{"formula": "BiScO3 (bismuth scandium oxide)", "sg": "#62", "xc": "r2SCAN meta-GGA", "cell volume (20 atoms) [Å³]": 261.5}
{"formula": "BaPtZn2", "sg": "#160", "xc": "r2SCAN meta-GGA", "unit cell volume (hexagonal axes) [Å³]": 290.3, "number of formula units Z": 3}
{"formula": "cubic perovskite caesium lead fluoride", "xc": "PET-MAD-S 1.6+D3(BJ) (machine-learned potential)", "unit-cell volume [Å³]": 111.5, "number of formula units Z": 1}
{"formula": "CaCu5-type YCo5", "xc": "DFT (PBEsol)", "cell volume V (6 atoms) [Å³]": 78.57, "volume per atom [Å³]": 13.10}
{"formula": "GeSiO4", "sg": "#3", "xc": "r2SCAN meta-GGA", "volume of the unit cell [Å³]": 235.2, "number of formula units Z": 3}
{"formula": "La3Pt2Sn3", "sg": "#63", "xc": "r2SCAN meta-GGA", "volume of the conventional unit cell [Å³]": 869.8, "number of formula units Z": 4, "volume per atom [Å³]": 27.18}
{"formula": "CaCuGe", "sg": "#187", "xc": "r2SCAN meta-GGA", "unit cell volume (Z = 1) [Å³]": 59.70}
{"formula": "Sr2PdCdO4", "sg": "#123", "xc": "DFT-LDA", "conventional cell volume (Z = 1) [Å³]": 135.0, "volume per atom [Å³]": 16.88}
{"formula": "alpha-elemental tin", "sg": "#227", "xc": "DFT (PBE)", "unit cell volume (8 atoms) [Å³]": 292.2}
{"formula": "HfZrTi2Si8", "sg": "Amm2", "xc": "PET-MAD-S 1.6 (machine-learned potential)", "unit cell volume [Å³]": 366.6, "number of formula units Z": 2, "volume per atom [Å³]": 15.27}
{"formula": "HfTi2Fe3Ir2RhGa3", "sg": "Cm", "xc": "HSE06 hybrid DFT", "unit cell volume (24 atoms) [Å³]": 326.0}
{"formula": "Ag2In", "sg": "#194", "xc": "rev-vdW-DF2", "volume of the conventional unit cell (Z = 2) [Å³]": 114.7}
{"formula": "In2GaP3", "sg": "#156", "xc": "r2SCAN meta-GGA", "unit cell volume [Å³]": 143.3, "number of formula units Z": 1}
{"formula": "HgZn3S2Te2", "sg": "#156", "xc": "DFT (PBEsol)", "cell volume V [Å³]": 199.4, "number of formula units Z": 1, "volume per atom [Å³]": 24.92}
{"formula": "LaYAuSi3", "sg": "#69", "xc": "r2SCAN meta-GGA", "unit-cell volume (Z = 8) [Å³]": 1019}
{"formula": "In2Ga5AlAs8", "sg": "#156", "xc": "PET-MAD-S 1.6 (machine-learned potential)", "cell volume (16 atoms) [Å³]": 387.8}